Calculated properties

## ZnPtSr₂ in R3m
r2SCAN meta-GGA results
formation energy per atom: -0.65 eV/atom

## La9InSn2 in P4/mmm
r2SCAN meta-GGA results
remark: metallic, and in good metals electrons carry most of the heat
Pugh ratio (K/G): 1.61
speed of longitudinal sound waves: 3.25 km/s
transverse wave speed cT: 1.89 km/s
average elastic wave velocity vm: 2.10 km/s
Debye characteristic temperature: 196 K
glass limit of κ_lat: 0.39 W/m-K

## Fe3Cr2Sb(PO4)6 in P1
r2SCAN+U results
E_hull: 91 meV/atom
calculated density: 3.59 g/cm3
heat of formation with spin-orbit effects included: -2.185 eV/atom

## RuRhCaO₆ in P-31c
r2SCAN meta-GGA results
average second-order on-site IFC of Ca atoms: 80 N/m
average second-order on-site IFC of Rh atoms: 516 N/m
average second-order on-site IFC of Ru atoms: 495 N/m
average second-order on-site IFC of O atoms: 190 N/m

## Ca on AlSb(110)
r2SCAN meta-GGA results
interfacial energy: -1.90 J/m^2

## K₂NaCoC₆N₆ in P2₁/c
r2SCAN meta-GGA results
bandgap pressure coefficient αP: 37.6 meV/GPa
theoretical band gap volume deformation potential: -0.76 eV
theoretical derivative of the smallest direct gap with respect to ln V: -0.83 eV
bulk modulus: 20.3 GPa

## Sr₅O₄ in I4/m
r2SCAN shifted to the HSE06 gap results
n(E ⊥ c) at 589 nm: 2.07
c-axis refractive index at 589 nm: 3.96

## Sn₂NpF₈ in C2/m
r2SCAN+rVV10 results
E_hull: 51 meV/atom
E_coh: 4.85 eV/atom
calculated density: 6.65 g/cm3
heat of formation with spin-orbit effects included: -3.118 eV/atom

## Ni₂ZrMgSb₂ in I-42d
r2SCAN meta-GGA results
static dielectric constant: 23.6

## RhCo₄Hf in F-43m
r2SCAN meta-GGA results
second-order elastic constant C11: 308 GPa
second-order elastic constant C12: 157 GPa
second-order elastic constant C44: 78.9 GPa

## Sr4Sc4In3Ga in I4mm, -1% uniaxial strain along [110]
DFT (PBEsol) results
remark: without LO-TO splitting
highest Γ-point phonon frequency: 223 cm^-1

## Rh3Ag2Sb in P-3m1, +2.4% biaxial strain in the (0001) plane
PET-OMAD-S (machine-learned potential) results
total energy per atom referenced to zero strain: 18.07 meV/atom
mean in-plane stress (negative in compression): 7.534 GPa

## Cu₃K₂P₄O₁₂F₄ in P2₁/c, at 300 K
r2SCAN meta-GGA results
lattice heat conductivity: 0.90 W/m-K
κ_lat without phonon-isotope scattering: 0.90 W/m-K
lattice contribution to the thermal conductivity with 100 nm grains: 0.84 W/m-K
lattice heat diffusivity: 0.40 mm²/s
ρc_v: 2.27 MJ/(m³ K)

## Cu₄Hf₃Si₄ in Immm
r2SCAN meta-GGA results
Δa/a0 in percent at a ΔV/V0 of 1%: 0.30
per cent change in b-axis length for a unit-cell volume change of 1 per cent: 0.38
linear strain along c (%) per 1% increase in volume: 0.32

## ordered BaSe₀.₅S₀.₅ in R-3m, vacant barium site (VBa), in the growth that favours it most
r2SCAN+rVV10 with HSE06 band edges results
remark: further charges may be stable
formation energy (EF = Eg/2): 1.47 eV

## Y₁₁La₄S₂₂ in C2/m
r2SCAN meta-GGA results
formation energy per atom: -2.46 eV/atom